Calculated properties

Ag5VS4F2 (Amm2) | r2SCAN meta-GGA | highest polar longitudinal frequency: 478 cm-1
monoclinic Ca₃Ga₂N₄ (C2/m) | r2SCAN meta-GGA | highest polar longitudinal frequency: 706 cm-1
Hg3H2As2O8 (C2/c) | r2SCAN and r2SCAN+rVV10 | highest polar longitudinal frequency: 2605 cm-1
CoAsS (P213) | r2SCAN meta-GGA | highest polar longitudinal frequency: 400 cm-1
orthorhombic BaMnO(BO₃) (Pnma) | r2SCAN+U and HSE06 | highest polar longitudinal frequency: 1335 cm-1
Ag2ZnGeS4 (Pmn21) | r2SCAN meta-GGA | highest polar longitudinal frequency: 408 cm-1
YAuSe2 (Pmn21) | r2SCAN and r2SCAN+rVV10 | highest polar longitudinal frequency: 239 cm-1
Cd3O2S (Cc) | r2SCAN meta-GGA | highest polar longitudinal frequency: 457 cm-1
triclinic Ca₂CrN₃ (P1̄) | r2SCAN meta-GGA | highest polar longitudinal frequency: 941 cm-1
orthorhombic MnAlCrO₄ (Imma) | r2SCAN+U and HSE06 | highest polar longitudinal frequency: 759 cm-1
GaSbO4 (Cmmm) | r2SCAN meta-GGA | highest polar longitudinal frequency: 796 cm-1
Ba6Te3Se2S (C2/m) | r2SCAN and r2SCAN+rVV10 | highest polar longitudinal frequency: 192 cm-1
GaTaO4 (I41md) | r2SCAN meta-GGA | highest polar longitudinal frequency: 824 cm-1
smithsonite (ZnCO₃) | r2SCAN meta-GGA | highest polar longitudinal frequency: 1576 cm-1
hexagonal Ho₃CuSnS₇ (P6₃) | r2SCAN meta-GGA | highest polar longitudinal frequency: 399 cm-1
pyrochlore Lu₂Ru₂O₇ | PBEsol+U | highest polar longitudinal frequency: 701 cm-1
Sn2Se3S (Pm) | r2SCAN and r2SCAN+rVV10 | highest polar longitudinal frequency: 307 cm-1
tetragonal Ag₅CuF₈ (I4̄) | r2SCAN and HSE06 | highest polar longitudinal frequency: 460 cm-1
tetragonal Ca₃Mn₂Si₃O₁₂ (I4₁/a) | r2SCAN+U and PBEsol+U | highest polar longitudinal frequency: 977 cm-1
tetragonal CaWO₄ (I4₁/amd) | r2SCAN meta-GGA | highest polar longitudinal frequency: 936 cm-1
usovite (Ba₂CaMgAl₂F₁₄) | r2SCAN meta-GGA | highest polar longitudinal frequency: 714 cm-1
monoclinic BiBO₃ (P2₁/c) | r2SCAN meta-GGA | highest polar longitudinal frequency: 1355 cm-1
BiCo2F9 (C2) | r2SCAN+U and HSE06 | highest polar longitudinal frequency: 647 cm-1
BiMgMnO6 (P-1) | r2SCAN+U and HSE06 | highest polar longitudinal frequency: 673 cm-1
vacancy-ordered double perovskite Rb₂PdCl₆ (Fm3̄m) | r2SCAN and r2SCAN+rVV10 | highest polar longitudinal frequency: 352 cm-1
monoclinic RbAuBr₃ (C2/m) | r2SCAN and r2SCAN+rVV10 | highest polar longitudinal frequency: 243 cm-1
trigonal Mg₂ZnO₃ (P3̄m1) | r2SCAN meta-GGA | highest polar longitudinal frequency: 689 cm-1
trigonal CaBr₂·6H₂O (P321) | r2SCAN and r2SCAN+rVV10 | highest polar longitudinal frequency: 3654 cm-1
triclinic Cu₅Sc₅O₁₃ (P1) | PBEsol+U | highest polar longitudinal frequency: 667 cm-1
CsHSO4 (P21/c) | r2SCAN meta-GGA | highest polar longitudinal frequency: 3038 cm-1
YAgP2S6 (P-31c) | r2SCAN and r2SCAN+rVV10 | highest polar longitudinal frequency: 601 cm-1
rhombohedral RbClO₃ (R3m) | r2SCAN meta-GGA | highest polar longitudinal frequency: 1021 cm-1